Calculated properties

NaCl-type terbium monoarsenide, valence-band holes by HSE06 hybrid DFT → Seebeck coefficient S at T = 300 K and doping concentration 1e+18 cm⁻³ -6 μV/K, Seebeck coefficient S at T = 300 K and doping concentration 1e+19 cm⁻³ -6 μV/K, Seebeck coefficient S at T = 300 K and doping concentration 1e+20 cm⁻³ -5 μV/K, Seebeck coefficient S at T = 300 K and doping concentration 1e+21 cm⁻³ 13 μV/K
witherite (BaCO3) (Pnma), holes by r2SCAN+SOC → Seebeck coefficient S at T = 300 K and doping concentration 1e+18 cm⁻³ 720 μV/K, Seebeck coefficient S at T = 300 K and doping concentration 1e+19 cm⁻³ 521 μV/K, Seebeck coefficient S at T = 300 K and doping concentration 1e+20 cm⁻³ 324 μV/K, Seebeck coefficient S at T = 300 K and doping concentration 1e+21 cm⁻³ 135 μV/K
B<sub>6</sub>CaO<sub>18</sub>SnSr<sub>6</sub> (R-3), valence-band holes by HSE06+SOC (remark: The holes are so heavy that they may hop rather than move in bands, which the calculation assumes) → Seebeck coefficient S at T = 300 K and doping concentration 1e+18 cm⁻³ 782 μV/K, Seebeck coefficient S at T = 300 K and doping concentration 1e+19 cm⁻³ 583 μV/K, Seebeck coefficient S at T = 300 K and doping concentration 1e+20 cm⁻³ 385 μV/K, Seebeck coefficient S at T = 300 K and doping concentration 1e+21 cm⁻³ 190 μV/K
BCoMo (Pnma), electrons in the conduction band by r2SCAN+SOC (remark: The undoped crystal's own electrons and holes change the coefficient by 10 μV/K or more up to 10²¹ per cm³ at 300 K, up to 10²¹ at 600 K and up to 10²¹ at 900 K, and the second set's often at heavier doping and lower temperature too. Those values, of which some even have their sign reversed, hang on the overlap, and on giving electrons and holes the same relaxation time. r2SCAN can close a real gap. HSE06 gives these bands no gap) → Seebeck coefficient S at T = 300 K and doping concentration 1e+18 cm⁻³ 7 μV/K, Seebeck coefficient S at T = 300 K and doping concentration 1e+19 cm⁻³ 7 μV/K, Seebeck coefficient S at T = 300 K and doping concentration 1e+20 cm⁻³ 5 μV/K, Seebeck coefficient S at T = 300 K and doping concentration 1e+21 cm⁻³ -7 μV/K